Simulation summary

triclinic Cs8Zn3BeTi4O16 (space group P1) was studied in a fit to the RPA's screening (on r²SCAN's bands), where its inverse screening length μ equals 1.31 Å⁻¹.
Within a fit to the RPA's screening (on r²SCAN's bands), NaCuSiS3 (space group Cc) is found to have an inverse screening length μ of 1.22 Å⁻¹.